Calculated properties

Calculations on Au1 Ba1 Ga1 Pd1 (R3m) with PBEsol yield a Debye temperature from elastic wave velocities of 182.6 K.
With PBEsol, we obtain for Ag1 Al2 Ni1 (Fm3̄m) a Debye temperature from elastic wave velocities of 353.5 K.
With PBEsol, we obtain for Mo2 Si2 Ti1 Zr1 (Pmn2₁) (on the lattice of HfZrMo2Si2) a Debye temperature from elastic wave velocities of 494.8 K.
Calculations on SnSi4Ge5 (Imm2) with MACE-MPA-0 (machine-learned potential) yield a Debye temperature from elastic wave velocities of 343.6 K.
Calculations on Cd3 V1 (Pm3̄m) with PBEsol yield a Debye temperature from elastic wave velocities of 209.6 K.
Calculations on N3 P1 Sc4 (Pm3̄m) with PET-OMat-S (machine-learned potential) yield a Debye temperature from elastic wave velocities of 700.8 K.
Calculations on K1 Sb1 Sr1 (P6₃/mmc) with r2SCAN yield a Debye temperature from elastic wave velocities of 214.7 K.
Calculations on ordered GaP₀.₆As₀.₄ (Cm) with GFN1-xTB (tight binding) yield a Debye temperature from elastic wave velocities of 337.0 K.